DFT results

- SnCu5Y12 (Immm): Meep, on r²SCAN image contrast of the mask's dense lines 94.6 %, best focus (BF) difference between two pitches on the photomask 12.3 nm
- Al3W4B4 (Immm): Meep, on r²SCAN+rVV10 image contrast of the mask's dense lines 92.7 %, best focus (BF) difference between two pitches on the photomask 6.6 nm
- ReTa2B2 (P4/mbm): Meep, on r²SCAN image contrast of the mask's dense lines 94.9 %, best focus (BF) difference between two pitches on the photomask 6.2 nm
- Pt2ScLaGe2 (P-3m1): Meep, on r²SCAN image contrast of the mask's dense lines 95.1 %, best focus (BF) difference between two pitches on the photomask 7.1 nm